Calculated properties

formula, symmetry, system, theory, remark, result
YbPdAuSi2, I-4m2, -, r²SCAN, -, "ħω_p (intraband, unscreened) 4.83 eV; lowest of the three principal unscreened plasma energies 4.59 eV; ħω of the lowest plasmon 15.24 eV; plasmonic figure of merit −ε′/ε″ at 633 nm 0.43; opaque-surface solar absorptance α_sol 40 %; visible transmittance T_vis at a film thickness of 10 nm 42 %"
PaRhIn5, "P4/mmm, No. 123", -, r²SCAN, -, Pa-projected spin moment magnitude from a calculation with spin-orbit coupling 0.84 μ_B
PdCrSnO6, "P42nm, No. 102", -, r²SCAN, -, Cr-projected spin moment magnitude from a calculation with spin-orbit coupling 1.69 μ_B
Sb, Cmce, -, r2SCAN+rVV10, -, volume-specific absorption cross-section σ_abs/V of a small sphere in H₂O (400–700 nm) 7.2 μm²/μm³; volume-specific absorption cross-section σ_abs/V of a small sphere in H₂O (700–1350 nm) 1.7 μm²/μm³
ordered Ba0.75Sr0.25MoO4(001), "P1, No. 1", "outermost layer Ba, subsurface O, from the bulk band edges", r²SCAN, -, surface electron affinity (EA) 1.4 eV
Ru3PdAl4, "Pmmm, No. 47", -, r²SCAN, -, nearest-neighbour Ru–Al distance 2.53 Å; nearest-neighbour Pd–Al distance 2.59 Å
CuZrTiO5, "P212121, No. 19", -, r²SCAN, -, energy above the convex hull 28 meV atom⁻¹; cohesive energy (E_coh) 6.37 eV per atom; ρ_calc 5.30 g/cm3
Pt5Ag, P4/mmm, -, r²SCAN, -, worst-axis resistivity scaling figure of merit ρ0 × λ 12.7 ×10⁻¹⁶ Ω m²; current spin polarization 1 %
SrN, "C2/m, No. 12", -, r²SCAN, -, vibrational free energy at 50 K 48 meV atom⁻¹; vibrational free energy at 100 K 45 meV atom⁻¹; vibrational free energy at 200 K 29 meV atom⁻¹; vibrational free energy at 600 K -112 meV atom⁻¹; vibrational free energy at 1000 K -325 meV atom⁻¹
CoPtO2, R-3m, -, r2SCAN+U, -, volume 10 A^3/atom
CaNi4In6, "I-42m, No. 121", -, r²SCAN, -, density of states at the Fermi level 0.50 per eV per atom
Pd(NO3)2, "P21/c, No. 14", 300 K, r2SCAN+rVV10, -, CV per unit volume 2.14 MJ/(m³ K)
NiPd4In5, "P4/mmm, No. 123", -, r²SCAN, -, nearest-neighbour Ni–In distance 2.73 Å; nearest-neighbour Pd–In distance 2.82 Å
Th2Pd2In, "P4/mbm, No. 127", -, r²SCAN, -, volume 24 A^3/atom
YAgMo2O8, "P-1, No. 2", -, r²SCAN, -, elastic tensor component C45 -10.8 GPa; elastic tensor component C46 10.5 GPa; elastic tensor component C56 1.9 GPa
Y5Ag4Zn, "P4/mmm, No. 123", -, r²SCAN, -, reflectance (λ = 450 nm) 36 %; reflectance (λ = 550 nm) 44 %; reflectance (λ = 633 nm) 51 %; reflectance (λ = 650 nm) 53 %
AlSiAsSe, "P3m1, No. 156", 300 K, r2SCAN+rVV10, -, median free path of the heat carriers 120 nm; median phonon group velocity (heat-carrying modes) 2.7 km s⁻¹; median lifetime of heat-carrying phonons 41 ps
SrGaSbO, "P63mc, No. 186", -, r²SCAN, -, max. EO coefficient rij 1.79 pm/V; largest EO figure of merit n³r 33.9 pm/V; maximum electro-optic figure of merit n³r/ε (ε along the field) 2.56 pm/V
HfPd3Al2, "P-3m1, No. 164", -, r²SCAN, -, Hf 5d partial density of states at the Fermi level per eV per Hf atom 0.77; Pd 4d partial density of states at the Fermi level per eV per Pd atom 0.21; Al 3p partial density of states at the Fermi level per eV per Al atom 0.29
Nb2CrB2, "P4/mbm, No. 127", -, r²SCAN, -, volume 11 A^3/atom
ErHBr2, "R3m, No. 160", -, r2SCAN+rVV10, 4f levels left out, energy above the convex hull 0.0 meV atom⁻¹; ρ_calc 6.37 g/cm3
cuprite (Cu2O), -, H-H pair (H_i–H_i), HSE, -, pairing energy (energy cost of separating the pair) for Fermi level at the valence band maximum 0.05 eV; pairing energy (energy cost of separating the pair) for Fermi level in the middle of the gap 1.19 eV; pairing energy (energy cost of separating the pair) for neutral defects 1.19 eV
HgSnGeO5, C2/c, -, r²SCAN, -, energy above the convex hull 14 meV atom⁻¹; cohesive energy (E_coh) 4.20 eV per atom; ρ_calc 7.32 g/cm3; heat of formation with spin-orbit effects included -1.462 eV per atom
CrF6, R-3, at 4 GPa, r2SCAN+rVV10, -, relative change in volume ΔV/V0 -10.85 %
MgHfZnIn, Pmmm, -, r²SCAN, -, per-atom electron population of the occupied Hf(5d) states 3.7; band center ε_5d − EF of occupied Hf states -1.78 eV; per-atom electron population of the occupied Zn(3d) states 9.9; band center ε_3d − EF of occupied Zn states -7.26 eV; per-atom electron population of the occupied In(5s) states 1.3; band center ε_5s − EF of occupied In states -6.19 eV
Y2Ir3Pd2B4, "Fmmm, No. 69", -, r²SCAN, -, density of states at the Fermi level 0.42 per eV per atom
AgZn2AlS4, "I-42m, No. 121", -, r2SCAN+rVV10, -, volume 20 A^3/atom
double perovskite Ba2CaTeO6(111), -, "outermost layer a half layer of Ca, subsurface Ba, from the bulk band edges", HSE, -, surface ionization potential 4.2 eV
Cs2AgBr7, I4/mmm, -, r2SCAN+rVV10, -, per-atom electron population of the occupied Cs(5p) states 6.0; Cs 5p-band center vs. VBM (occupied states) -7.67 eV; per-atom electron population of the occupied Ag(4d) states 9.6; Ag 4d-band center vs. VBM (occupied states) -4.04 eV; per-atom electron population of the occupied Br(4p) states 5.3; Br 4p-band center vs. VBM (occupied states) -2.51 eV
Ca4PtGa3, "Pmm2, No. 25", -, r²SCAN, -, enthalpy of formation -0.7 eV per atom
CaCuGa, "Imm2, No. 44", -, r²SCAN, -, "ωp 4.11 eV; square root of the mean-square Fermi velocity 5.60 ×10⁵ m/s; figure of merit ρ0λ 18.4 ×10⁻¹⁶ Ω m²; ωp,min 3.05 eV; maximum plasma energy ħω_p 5.00 eV; resistivity–mean free path product along the best axis 14.2 ×10⁻¹⁶ Ω m²"
Y3PdAl3Ge2, P-62m, -, MACE-MPA-0 (machine-learned potential), -, lowest Γ-point phonon frequency excluding acoustic modes (imaginary reported as negative) 90.21 cm^-1